{"compound": "WMoS2Se2", "space_group": "P-6m2", "system": "+1.5% biaxial strain in the (0001) plane", "method": "PET-OMat-S+D3(BJ) (machine-learned potential)", "lowest ω_opt(Γ) (< 0 if imaginary) [cm⁻¹]": 27.15}
{"compound": "monoclinic Cu2CrO4", "space_group": "C2/c", "method": "MACE-MPA-0 (machine-learned potential)", "lowest ω_opt(Γ) (< 0 if imaginary) [cm⁻¹]": 121.7}
{"compound": "monoclinic GaAl2BN4", "space_group": "Cm", "method": "PET-MAD-S 1.6+D3(BJ) (machine-learned potential)", "lowest ω_opt(Γ) (< 0 if imaginary) [cm⁻¹]": 122.6}
{"compound": "IrRhPt2", "space_group": "P3m1", "method": "r2SCAN", "lowest ω_opt(Γ) (< 0 if imaginary) [cm⁻¹]": 51.23}
{"compound": "TiSiC2", "space_group": "P63mc", "method": "SevenNet-l3i5 (machine-learned potential)", "lowest ω_opt(Γ) (< 0 if imaginary) [cm⁻¹]": 87.63}
{"compound": "rhombohedral KLaS2 (potassium lanthanum sulfide)", "space_group": "R-3m", "system": "+1.5% biaxial strain in the (0001) plane", "method": "LDA", "lowest ω_opt(Γ) (< 0 if imaginary) [cm⁻¹]": 101.9}
{"compound": "B2 MgAu", "system": "-0.8% uniaxial strain along [001]", "method": "PBEsol", "lowest ω_opt(Γ) (< 0 if imaginary) [cm⁻¹]": 203.4, "phonon-induced electrical resistivity parallel to the basal plane at 300 K [μΩ·cm]": 5.721, "c-axis ρ_e-ph at 300 K [μΩ·cm]": 5.736, "λ_ep": 0.372, "electron mean free path (EMFP) at 300 K [nm]": 16.41}
{"compound": "Ag2CuAl", "space_group": "I-4m2", "method": "r2SCAN", "lowest ω_opt(Γ) (< 0 if imaginary) [cm⁻¹]": 104.2}
{"compound": "RbLaO2", "space_group": "R-3m", "system": "at 2.5 GPa", "method": "PBEsol", "lowest ω_opt(Γ) (< 0 if imaginary) [cm⁻¹]": 68.93, "directionally averaged lattice thermal conductivity κ_L at 300 K [W m-1 K-1]": 5.612, "κ_ph(300 K) perpendicular to the c axis [W m-1 K-1]": 6.842, "c-axis lattice thermal conductivity at 300 K [W m-1 K-1]": 3.151, "mean phonon thermal conductivity κ_ph at 300 K, excluding phonon-isotope scattering [W m-1 K-1]": 5.642}
{"compound": "CaF2", "space_group": "Fm-3m", "method": "PBEsol", "lowest ω_opt(Γ) (< 0 if imaginary) [cm⁻¹]": 254.0, "mean clamped-ion dielectric constant": 2.313, "directionally averaged lattice thermal conductivity κ_L at 300 K [W m-1 K-1]": 9.511, "mean phonon thermal conductivity κ_ph at 300 K, excluding phonon-isotope scattering [W m-1 K-1]": 9.557, "n_∞ (orientational average)": 1.521, "extraordinary minus ordinary refractive index": 0.000, "measured": "electronic permittivity = 2.06 (fluorite, above 10^12 Hz), thermal conductivity = 9.5 W/(m K) (298 K), refractive index = 1.434 (average index); CaF2 (Fm-3m): size of the birefringence = 0.0025 (evaporated film, from columnar microstructure, optic axis normal to film)"}
{"compound": "tetragonal cesium superoxide", "method": "LDA", "lowest ω_opt(Γ) (< 0 if imaginary) [cm⁻¹]": 153.9}
{"compound": "ZrSiTe", "space_group": "P4/nmm", "method": "PET-OMAD-S (machine-learned potential)", "lowest ω_opt(Γ) (< 0 if imaginary) [cm⁻¹]": 83.17}
{"compound": "ordered In0.5Ga0.5Te", "system": "2D form", "method": "PBEsol", "lowest ω_opt(Γ) (< 0 if imaginary) [cm⁻¹]": 35.94}
{"compound": "trigonal Mg3SeTe2", "space_group": "P3m1", "method": "PET-OMat-S+D3(BJ) (machine-learned potential)", "lowest ω_opt(Γ) (< 0 if imaginary) [cm⁻¹]": 21.03}
{"compound": "Heusler LiAg2Sn", "method": "PET-OMat-S (machine-learned potential)", "lowest ω_opt(Γ) (< 0 if imaginary) [cm⁻¹]": 78.28}
{"compound": "trigonal CaZn2As2", "space_group": "P-3m1", "method": "PBEsol", "lowest ω_opt(Γ) (< 0 if imaginary) [cm⁻¹]": 60.96, "directionally averaged lattice thermal conductivity κ_L at 300 K [W m-1 K-1]": 4.514, "κ_ph(300 K) perpendicular to the c axis [W m-1 K-1]": 5.357, "c-axis lattice thermal conductivity at 300 K [W m-1 K-1]": 2.830, "mean phonon thermal conductivity κ_ph at 300 K, excluding phonon-isotope scattering [W m-1 K-1]": 4.559}
{"compound": "monoclinic NiPdAl2", "space_group": "P2_1/m", "method": "SevenNet-0 (machine-learned potential)", "lowest ω_opt(Γ) (< 0 if imaginary) [cm⁻¹]": 101.3}
{"compound": "ZnGeN2", "space_group": "R-3m", "method": "PBE", "lowest ω_opt(Γ) (< 0 if imaginary) [cm⁻¹]": 75.11}
{"compound": "rhombohedral RbLuS2", "space_group": "R-3m", "method": "PBEsol", "lowest ω_opt(Γ) (< 0 if imaginary) [cm⁻¹]": 71.72, "directionally averaged lattice thermal conductivity κ_L at 300 K [W m-1 K-1]": 4.614, "κ_ph(300 K) perpendicular to the c axis [W m-1 K-1]": 5.492, "c-axis lattice thermal conductivity at 300 K [W m-1 K-1]": 2.859, "mean phonon thermal conductivity κ_ph at 300 K, excluding phonon-isotope scattering [W m-1 K-1]": 4.680}
{"compound": "tetragonal Si2N", "space_group": "P4_2/mnm", "method": "PBEsol", "lowest ω_opt(Γ) (< 0 if imaginary) [cm⁻¹]": -77.52}
{"compound": "PdSiGe", "space_group": "I-4m2", "method": "r2SCAN", "lowest ω_opt(Γ) (< 0 if imaginary) [cm⁻¹]": 125.2}
{"compound": "MgZn3O4", "space_group": "P3m1", "system": "-2.4% biaxial strain in the (11-20) plane", "method": "PET-OMat-S (machine-learned potential)", "lowest ω_opt(Γ) (< 0 if imaginary) [cm⁻¹]": 71.37}
{"compound": "trigonal Ag2Ga3", "space_group": "P-3m1", "method": "PET-OMat-S (machine-learned potential)", "lowest ω_opt(Γ) (< 0 if imaginary) [cm⁻¹]": 47.20}
{"compound": "orthorhombic BaCa2Bi2", "space_group": "Cmc2_1", "method": "MACE-MPA-0 (machine-learned potential)", "lowest ω_opt(Γ) (< 0 if imaginary) [cm⁻¹]": 42.71}